1. orthorhombic ScWB3(131) slab [Cmcm]: r2SCAN (remark: on (131), with the saddle 1.19 eV below the gas) barrier to splitting gaseous CO2 in r2SCAN 0.00 eV